{"compound": "Na2Tl", "space_group": "C222_1, no. 20", "method": "DFT-r2SCAN", "energy above hull [meV/atom]": 0.0, "cohesive energy [eV/atom]": 1.55, "states at Fermi level [per eV per atom]": 0.14, "unenhanced Sommerfeld coefficient [mJ/(mol K²)]": 0.96, "density [g/cm³]": 4.66, "formation energy with spin-orbit coupling [eV/atom]": -0.170}
{"compound": "Ti4MoGe3", "space_group": "I4/mcm, no. 140", "method": "DFT-r2SCAN", "energy above hull [meV/atom]": 0.0, "cohesive energy [eV/atom]": 5.16, "states at Fermi level [per eV per atom]": 0.50, "unenhanced Sommerfeld coefficient [mJ/(mol K²)]": 9.52, "density [g/cm³]": 6.69}